Simulation summary

r2SCAN+U gives B4Cr3O12Pb (R32, #155) an electric field gradient (EFG) V_zz at lead nuclei of -6.70 ×10²¹ V/m², a η of the EFG at Pb of 0.00, an electric field gradient (EFG) V_zz at chromium nuclei of 1.24 ×10²¹ V/m², a η of the EFG at Cr of 0.15, an abs(C_Q) for Cr of 4.50 MHz and a Cr NQR frequency ν_NQR (highest line) of 2.26 MHz.
DFT-r2SCAN gives ZrAuAl2 (Cmcm) an electric field gradient (EFG) V_zz at zirconium nuclei of 2.15 ×10²¹ V/m², an abs(C_Q) for Zr of 9.14 MHz, a Zr NQR frequency ν_NQR (highest line) of 2.72 MHz, an electric field gradient (EFG) V_zz at aluminum nuclei of 1.12 ×10²¹ V/m² and a η of the EFG at Al of 0.29.
DFT-r2SCAN gives TiV2Ga (Ama2) an electric field gradient (EFG) V_zz at titanium nuclei of 2.81 ×10²¹ V/m², a η of the EFG at Ti of 0.33, an abs(C_Q) for Ti of 16.8 MHz, a Ti NQR frequency ν_NQR (highest line) of 3.56 MHz, an electric field gradient (EFG) V_zz at gallium nuclei of 0.72 ×10²¹ V/m² and a η of the EFG at Ga of 0.25.
r2SCAN+rVV10 gives Br6CdInK (P-31c, #163) an electric field gradient (EFG) V_zz at indium nuclei of -0.37 ×10²¹ V/m², a η of the EFG at In of 0.00, an abs(C_Q) for In of 6.92 MHz, an In NQR frequency ν_NQR (highest line) of 1.15 MHz, an electric field gradient (EFG) V_zz at bromine nuclei of -21.9 ×10²¹ V/m² and a η of the EFG at Br of 0.85.
DFT-r2SCAN predicts that AsGe3La2Pd4 (P4mm, #99) has an electric field gradient (EFG) V_zz at arsenic nuclei of 11.7 ×10²¹ V/m², a η of the EFG at As of 0.00, an abs(C_Q) for As of 88.1 MHz and an As NQR frequency ν_NQR (highest line) of 44.0 MHz.
r2SCAN+rVV10 predicts that C6H6ClO2PSn (P-1, #2) has an electric field gradient (EFG) V_zz at tin nuclei of -22.3 ×10²¹ V/m², a η of the EFG at Sn of 0.18, an electric field gradient (EFG) V_zz at phosphorus nuclei of -2.39 ×10²¹ V/m², a η of the EFG at P of 0.32, an electric field gradient (EFG) V_zz at chlorine nuclei of 9.59 ×10²¹ V/m² and a η of the EFG at Cl of 0.15.
DFT-r2SCAN predicts that AuCaLaPt (Amm2, #38) has an electric field gradient (EFG) V_zz at calcium nuclei of 0.63 ×10²¹ V/m², a η of the EFG at Ca of 0.82, an abs(C_Q) for Ca of 0.622 MHz, a Ca NQR frequency ν_NQR (highest line) of 0.124 MHz, an electric field gradient (EFG) V_zz at lanthanum nuclei of 2.61 ×10²¹ V/m² and a η of the EFG at La of 0.98.
DFT-r2SCAN gives AlFe14W (P4/mmm, #123) an electric field gradient (EFG) V_zz at tungsten nuclei of 3.41 ×10²¹ V/m², a η of the EFG at W of 0.00, an electric field gradient (EFG) V_zz at aluminum nuclei of 0.18 ×10²¹ V/m², a η of the EFG at Al of 0.00, an abs(C_Q) for Al of 0.634 MHz and an Al NQR frequency ν_NQR (highest line) of 0.190 MHz.
r2SCAN+rVV10 predicts that InNp2S6Tl3 (C2/m, #12) has an electric field gradient (EFG) V_zz at indium nuclei of 2.43 ×10²¹ V/m², an abs(C_Q) for In of 45.3 MHz and an In NQR frequency ν_NQR (highest line) of 7.55 MHz.
DFT-r2SCAN predicts that Au3Ba2Pd (Pmm2, #25) has an electric field gradient (EFG) V_zz at palladium nuclei of 8.37 ×10²¹ V/m², a η of the EFG at Pd of 0.01, an abs(C_Q) for Pd of 134 MHz and a Pd NQR frequency ν_NQR (highest line) of 40.1 MHz.
DFT-r2SCAN predicts that Al5HfPd2 (I4/mmm, #139) has an electric field gradient (EFG) V_zz at hafnium nuclei of -7.79 ×10²¹ V/m², a η of the EFG at Hf of 0.00, an abs(C_Q) for Hf of 635 MHz, a Hf NQR frequency ν_NQR (highest line) of 136 MHz, an electric field gradient (EFG) V_zz at palladium nuclei of 0.83 ×10²¹ V/m² and a η of the EFG at Pd of 0.00.
DFT-r2SCAN gives AlAu4Cu2Sb (R-3m, #166) an electric field gradient (EFG) V_zz at copper nuclei of 1.59 ×10²¹ V/m², a η of the EFG at Cu of 0.00, an abs(C_Q) for Cu of 8.45 MHz, a Cu NQR frequency ν_NQR (highest line) of 4.22 MHz, an electric field gradient (EFG) V_zz at aluminum nuclei of 0.28 ×10²¹ V/m² and a η of the EFG at Al of 0.00.
DFT-r2SCAN gives AgF6InMg (P4_2nm, #102) an electric field gradient (EFG) V_zz at silver nuclei of -4.22 ×10²¹ V/m², a η of the EFG at Ag of 0.45, an electric field gradient (EFG) V_zz at magnesium nuclei of 0.28 ×10²¹ V/m², a η of the EFG at Mg of 0.91, an abs(C_Q) for Mg of 1.35 MHz and a Mg NQR frequency ν_NQR (highest line) of 0.363 MHz.
r2SCAN+rVV10 gives AcHfPaS6 (P-31c, #163) an electric field gradient (EFG) V_zz at actinium nuclei of 0.99 ×10²¹ V/m², a η of the EFG at Ac of 0.00, an electric field gradient (EFG) V_zz at protactinium nuclei of 0.91 ×10²¹ V/m², a η of the EFG at Pa of 0.00, an electric field gradient (EFG) V_zz at hafnium nuclei of -4.61 ×10²¹ V/m² and a η of the EFG at Hf of 0.00.
r2SCAN+rVV10 predicts that I2ORa2 (Ibam, #72) has an electric field gradient (EFG) V_zz at radium nuclei of 35.0 ×10²¹ V/m², a η of the EFG at Ra of 0.38, an electric field gradient (EFG) V_zz at oxygen nuclei of -0.70 ×10²¹ V/m², a η of the EFG at O of 0.16, an abs(C_Q) for O of 0.432 MHz and an O NQR frequency ν_NQR (highest line) of 0.129 MHz.
r2SCAN+rVV10 gives FeIrSr2 (R3m, #160) an electric field gradient (EFG) V_zz at iron nuclei of 0.84 ×10²¹ V/m².
r2SCAN+rVV10 predicts that AuBi2PtSr (P2_1/m, #11) has an electric field gradient (EFG) V_zz at strontium nuclei of 2.81 ×10²¹ V/m², a η of the EFG at Sr of 0.76, an abs(C_Q) for Sr of 20.7 MHz and a Sr NQR frequency ν_NQR (highest line) of 3.28 MHz.
r2SCAN+U predicts that CuGaF5 (Immm) has an electric field gradient (EFG) V_zz at copper nuclei of 22.5 ×10²¹ V/m², a η of the EFG at Cu of 0.41, an abs(C_Q) for Cu of 120 MHz, a Cu NQR frequency ν_NQR (highest line) of 61.6 MHz, an electric field gradient (EFG) V_zz at gallium nuclei of -2.72 ×10²¹ V/m² and a η of the EFG at Ga of 0.70.
DFT-r2SCAN gives Th3As2N2 (C2/m) an electric field gradient (EFG) V_zz at arsenic nuclei of 10.0 ×10²¹ V/m², a η of the EFG at As of 0.19, an abs(C_Q) for As of 75.3 MHz, an As NQR frequency ν_NQR (highest line) of 37.9 MHz, an electric field gradient (EFG) V_zz at nitrogen nuclei of -0.70 ×10²¹ V/m² and a η of the EFG at N of 0.76.
DFT-r2SCAN gives Au4MnZn7 (P-1, #2) an electric field gradient (EFG) V_zz at manganese nuclei of 3.38 ×10²¹ V/m², an abs(C_Q) for Mn of 27.0 MHz and a Mn NQR frequency ν_NQR (highest line) of 8.00 MHz.
DFT-r2SCAN gives Ba3LiO6Pt (R-3c, #167) an electric field gradient (EFG) V_zz at lithium nuclei of -0.10 ×10²¹ V/m², a η of the EFG at Li of 0.00, an abs(C_Q) for Li of 0.096 MHz, a Li NQR frequency ν_NQR (highest line) of 0.048 MHz, an electric field gradient (EFG) V_zz at barium nuclei of 11.0 ×10²¹ V/m² and a η of the EFG at Ba of 0.69.
DFT-r2SCAN predicts that Ag5La2Zn3 (Ibam, #72) has an electric field gradient (EFG) V_zz at lanthanum nuclei of -2.12 ×10²¹ V/m², a η of the EFG at La of 0.32, an abs(C_Q) for La of 10.6 MHz and a La NQR frequency ν_NQR (highest line) of 2.24 MHz.
DFT-r2SCAN gives Ba2Sn2Zn (C2/m, #12) an electric field gradient (EFG) V_zz at zinc nuclei of 7.72 ×10²¹ V/m², a η of the EFG at Zn of 0.12, an abs(C_Q) for Zn of 22.8 MHz and a Zn NQR frequency ν_NQR (highest line) of 6.81 MHz.
DFT-r2SCAN gives AuO6RhSr2 (C2/m, #12) an electric field gradient (EFG) V_zz at strontium nuclei of -8.68 ×10²¹ V/m², a η of the EFG at Sr of 0.49, an abs(C_Q) for Sr of 64.0 MHz, a Sr NQR frequency ν_NQR (highest line) of 10.5 MHz and an electric field gradient (EFG) V_zz at rhodium nuclei of -2.94 ×10²¹ V/m².
DFT-r2SCAN gives CuNiTi2 (P4/mmm, #123) an electric field gradient (EFG) V_zz at titanium nuclei of 0.96 ×10²¹ V/m², a η of the EFG at Ti of 0.00, an abs(C_Q) for Ti of 5.73 MHz, a Ti NQR frequency ν_NQR (highest line) of 1.23 MHz, an electric field gradient (EFG) V_zz at nickel nuclei of 0.92 ×10²¹ V/m² and a η of the EFG at Ni of 0.00.
r2SCAN+rVV10 predicts that BaCuSe2TeY (Cmcm, #63) has an electric field gradient (EFG) V_zz at selenium nuclei of 9.18 ×10²¹ V/m² and a η of the EFG at Se of 0.26.
DFT-r2SCAN predicts that PuRhHg (Cmcm) has an electric field gradient (EFG) V_zz at rhodium nuclei of -14.7 ×10²¹ V/m² and a η of the EFG at Rh of 0.47.
DFT-r2SCAN gives Fe2Pd6Zn (Fmmm, #69) an electric field gradient (EFG) V_zz at iron nuclei of -1.19 ×10²¹ V/m², a η of the EFG at Fe of 0.69, an electric field gradient (EFG) V_zz at zinc nuclei of 0.38 ×10²¹ V/m², a η of the EFG at Zn of 0.28, an abs(C_Q) for Zn of 1.13 MHz and a Zn NQR frequency ν_NQR (highest line) of 0.335 MHz.
r2SCAN+rVV10 gives SrSnO2 (Pmmn) an electric field gradient (EFG) V_zz at oxygen nuclei of -5.07 ×10²¹ V/m², a η of the EFG at O of 0.62, an abs(C_Q) for O of 3.14 MHz and an O NQR frequency ν_NQR (highest line) of 0.884 MHz.
DFT-r2SCAN gives Ti4CoNiP2 (Pm) an electric field gradient (EFG) V_zz at cobalt nuclei of -1.81 ×10²¹ V/m², a η of the EFG at Co of 0.23, an abs(C_Q) for Co of 18.4 MHz, a Co NQR frequency ν_NQR (highest line) of 3.92 MHz, an electric field gradient (EFG) V_zz at nickel nuclei of -1.64 ×10²¹ V/m² and a η of the EFG at Ni of 0.79.
DFT-r2SCAN gives CeCs4F12Na3 (Im-3m, #229) an electric field gradient (EFG) V_zz at cesium nuclei of 9.48 ×10²¹ V/m², a η of the EFG at Cs of 0.57, an abs(C_Q) for Cs of 0.786 MHz, a Cs NQR frequency ν_NQR (highest line) of 0.163 MHz, an electric field gradient (EFG) V_zz at sodium nuclei of 1.49 ×10²¹ V/m² and a η of the EFG at Na of 0.21.
DFT-r2SCAN gives Hf4Ni3Al16 (P4/mmm) an electric field gradient (EFG) V_zz at hafnium nuclei of 7.93 ×10²¹ V/m², a η of the EFG at Hf of 0.33, an abs(C_Q) for Hf of 646 MHz and a Hf NQR frequency ν_NQR (highest line) of 137 MHz.